First-principles data

When a 2D slab of PdSe6I2 (space group P-1, triclinic) (2L) is calculated with HSE03, the E_vac − E_VBM is 6.13 eV.
When CaMnCoGe2 (space group I-4m2, tetragonal) is calculated with r2SCAN meta-GGA (remark: metallic, and in good metals electrons carry most of the heat), the electronic thermal conductivity at 300 K from the Wiedemann–Franz law (PBEsol) is 27 W/m-K, the Pugh's ratio B/G is 1.38, the longitudinal sound velocity is 5.08 km/s, the transverse speed of sound is 3.09 km/s, the Debye velocity is 3.41 km/s, the θ_Debye is 392 K and the minimum lattice thermal conductivity κ_min is 0.94 W/m-K.
We ran r2SCAN+SOC on BaPd (space group Cmcm, orthorhombic) (remark: The undoped crystal's own electrons and holes change the coefficient by 10 μV/K or more up to 10²⁰ per cm³ at 300 K, up to 10²¹ at 600 K and up to 10²¹ at 900 K, and the second set's often at heavier doping and lower temperature too. Those values hang on the overlap, and on giving electrons and holes the same relaxation time) and found that its relaxation-time-normalized electrical conductivity of the undoped crystal parallel to the c axis at 300 K is 70 ×10¹⁸ per Ω m s, its relaxation-time-normalized electrical conductivity of the undoped crystal parallel to the c axis at 600 K is 80 ×10¹⁸ per Ω m s and its relaxation-time-normalized electrical conductivity of the undoped crystal parallel to the c axis at 900 K is 96 ×10¹⁸ per Ω m s.
When amorphous Ta50Bi30Ti20 oxide is calculated with r2SCAN+rVV10 (remark: a learned potential made the glass), the cv (harmonic, 100 K) is 0.136 J/g·K, the cv (harmonic, 150 K) is 0.195 J/g·K, the cv (harmonic, 200 K) is 0.240 J/g·K, the cv (harmonic, 250 K) is 0.274 J/g·K, the cv (harmonic, 300 K) is 0.299 J/g·K and the cv (harmonic, 400 K) is 0.332 J/g·K.
When BaScIn2 (space group P4/mmm, tetragonal) is calculated with r2SCAN meta-GGA, the ratio of absorption cross-section to particle volume for a small sphere suspended in water at wavelengths of 400 to 700 nm is 19 μm²/μm³ and the ratio of absorption cross-section to particle volume for a small sphere suspended in water at wavelengths of 700 to 1350 nm is 5.6 μm²/μm³.
When Ba5TeSe4 (space group Immm, orthorhombic) is calculated with SCAN+rVV10 (remark: doubtful), the conduction-band effective mass is 0.42 mₑ.
When EuYCuSeS2 (space group Cmcm, orthorhombic) is calculated with r2SCAN meta-GGA, the conduction-band effective mass is 0.86 mₑ.
We ran r2SCAN meta-GGA on Mo6ZnSi (space group Pm-3, cubic) and found that its density of states N(E) averaged over approximately EF ± 0.2 eV is 0.418 states/eV per atom.
We ran r2SCAN+U+rVV10 on Rb2CrCl4F2 (space group Fmmm, orthorhombic) and found that its c-axis hole mass mh,c is 1.0 mₑ, its b-axis hole effective mass is 1.1 mₑ and its mh* along a is 44 mₑ.
We ran r2SCAN+rVV10 on Fm-3m Ag(111) deposited on F-43m CuCl(110) (remark: this method failed a lab check: work of separation) and found that its work of interfacial separation is 0.931 J/m².
We ran r2SCAN meta-GGA on Sr2Ag4InGa3 (space group P-4m2) and found that its average volume of strontium atoms by Bader partitioning is 20.0 Å^3, its average volume of silver atoms by Bader partitioning is 24.7 Å^3, its average volume of indium atoms by Bader partitioning is 24.5 Å^3 and its average volume of gallium atoms by Bader partitioning is 21.1 Å^3.
We ran r2SCAN meta-GGA on LaYAg2As4 (space group P4mm, tetragonal) and found that its reflectance at a wavelength of 450 nm is 40 %, its reflectance at a wavelength of 550 nm is 42 %, its reflectance at a wavelength of 633 nm is 43 % and its reflectance at a wavelength of 650 nm is 43 %.
When Fr2WBr6 (space group Fm-3m, cubic) is calculated with r2SCAN meta-GGA, the density of states N(E) averaged over approximately EF ± 0.2 eV is 1.438 states/eV per atom.
We ran r2SCAN+rVV10 on Na3LiU2Se6 (space group C2/m) and found that its N(EF) is 0.19 per eV per atom.
When MnV2TeO7 (space group P-1, triclinic) is calculated with PBEsol+DMFT at 600 K, the magnetic-ion contribution to the states at the poorer edge of the DMFT gap (0 if there is no gap or a wide band sets it) is 42 %.
When LaCrZr2N4 (space group Cmcm) is calculated with r2SCAN meta-GGA, the rigidity modulus is 111 GPa, the tensile modulus is 280 GPa, the Poisson's ratio is 0.26, the mass density is 6.82 g cm⁻³, the B is 196 GPa and the elastic anisotropy index Aᵁ is 0.08.
We ran r2SCAN+rVV10 on Sn2GeO6 (space group P2_12_12_1, orthorhombic) and found that its net magnetization is 0.00 μB per atom.
We ran r2SCAN meta-GGA on Ni8PtP2 (space group Cm) and found that its cell volume per atom is 11.3 Å³/atom.
We ran r2SCAN with HSE06 band edges on a substitutional manganese impurity at the gallium site (MnGa) in Sr6Y2Ga4O15 (space group C2, monoclinic) (Wyckoff 4c, x = 0.01, y = 0.51, z = 0.23) (remark: further charges may be stable) and found that its number of unpaired electrons in the +2 charge state is 2, its number of unpaired electrons in the +1 charge state is 3, its number of unpaired electrons in the 0 charge state is 4, its number of unpaired electrons in the -1 charge state is 5, its number of unpaired electrons in the -3 charge state is 5 and its number of unpaired electrons in the -4 charge state is 4.
When NH4FeBP2O8(OH) (space group P2_1/c, monoclinic) is calculated with r2SCAN+U, the hole mass 6° off the ab-plane normal is 2.2 mₑ, the effective mass of holes at 6° to the a-axis is 16 mₑ and the b-axis hole effective mass is 21 mₑ.
We ran r2SCAN+D3(BJ)-ATM on YZnAsO(11-20) (space group R-3m, rhombohedral) (9.8 Å thick film) and found that its surface energy is 1.04 J/m².
We ran rev-vdW-DF2 on lead selenide (space group Cmcm, orthorhombic) and found that its mass density is 8.26 g cm⁻³ and its formation energy with respect to competing phases is 45 meV per atom. As measured, PbSe (Fm-3m) has a density of 8.1 g/cm³ (300 K).
We ran r2SCAN+U on Sr4CuRu3O12 (space group I4/mmm) and found that its Sr 4d partial density of states at the Fermi level per eV per Sr atom is 0.006, its Cu 3d partial density of states at the Fermi level per eV per Cu atom is 0.004, its Ru 4d partial density of states at the Fermi level per eV per Ru atom is 0.23 and its O 2p partial density of states at the Fermi level per eV per O atom is 0.034.
We ran r2SCAN meta-GGA on Y2RhSi3 (space group P6/mmm) and found that its average volume of yttrium atoms by Bader partitioning is 15.2 Å^3, its average volume of rhodium atoms by Bader partitioning is 24.0 Å^3 and its average volume of silicon atoms by Bader partitioning is 20.2 Å^3.
We ran r2SCAN+rVV10 on C18H17NO (space group P-1) and found that its energy above the ground-state hull is 166 meV per atom, its cohesive energy per atom is 5.10 eV/atom and its mass density is 1.37 g cm⁻³.
We ran r2SCAN meta-GGA on CaNiSn3 (space group I4mm, tetragonal) and found that its rigidity modulus is 19.5 GPa, its tensile modulus is 53.4 GPa, its Poisson's ratio is 0.37, its mass density is 6.37 g cm⁻³, its B is 67.0 GPa and its elastic anisotropy index Aᵁ is 0.30.
When the neutral platinum self-interstitial (Pt_i) in Y2PtN2 (space group I4/mmm, tetragonal) (25-atom cell, μi = μi(pure element)) is calculated with r2SCAN meta-GGA, the energy of formation is 4.60 eV.
We ran r2SCAN meta-GGA on glassy 27.4Ta2O5-40.8HfO2-31.8ZrO2 (mol%) (remark: a learned potential made the glass) and found that its dielectric constant κ (static) is 19.321.
When RhGeF6 (space group P-1) is calculated with r2SCAN meta-GGA, the EFG Vzz (Rh) is -16.7 ×10²¹ V/m², the Rh quadrupolar asymmetry parameter ηQ is 0.03, the EFG Vzz (Ge) is -7.61 ×10²¹ V/m², the Ge quadrupolar asymmetry parameter ηQ is 0.06, the unsigned quadrupole coupling constant (QCC) of Ge is 36.1 MHz and the frequency of the uppermost Ge NQR line is 6.01 MHz.
When Ca2CrTiO6 (space group P21/c) (bands: r2scan, kelvin: 600) is calculated with r2SCAN+DMFT on the frontier bands at 600 K, the instantaneous local moment √⟨m_z²⟩ from DMFT for the frontier bands is 1.99 μ_B.
When interstitial H in Sr5V3O12F (space group P63/m) (in the growth that favours it most) is calculated with r2SCAN with HSE06 band edges (remark: further charges may be stable), the formation energy at the VBM for charge state +1 is -2.17 eV, the formation energy at the VBM for charge state 0 is 1.92 eV and the formation energy at the VBM for charge state -1 is 6.07 eV.
We ran r2SCAN+rVV10 on C12H17ClFNO (space group P21) and found that its energy above the ground-state hull is 151 meV per atom, its cohesive energy per atom is 4.59 eV/atom and its mass density is 1.42 g cm⁻³.